[r2SCANh] Mg12TcAs5N18 in Cm: magnetic moment = 0.00 μB/formula unit
[DFT (r2SCAN)] vacancy-ordered double perovskite Cs2SnCl6 in Fm-3m, No. 225: magnetic moment = 0.00 μB/formula unit